Within the study of adsorption in HSE06 (starting from r2SCAN's structures), the (11-21) surface of NbGe2 [P6222] is found to have a H adsorption energy (HSE06) of -0.14 eV, a S adsorption energy (HSE06) of -1.42 eV and an E_ads(H) − E_ads(S) (HSE06) of 1.28 eV.
The (110) surface of Y3GaO6 [Cmc21] was studied in the study of adsorption in HSE06 (starting from r2SCAN's structures) (remark: at this coverage), where its H adsorption energy (HSE06) equals 1.09 eV.
Within the study of adsorption in HSE06 (starting from r2SCAN's structures), the (100) surface of orthorhombic N4Zr3 (remark: at this coverage) is found to have a H adsorption energy (HSE06) of -0.80 eV.
The (10-10) surface of NiSn [P6_3/mmc, No. 194] was studied in the study of adsorption in HSE06 (starting from r2SCAN's structures), where its H adsorption energy (HSE06) equals -0.56 eV.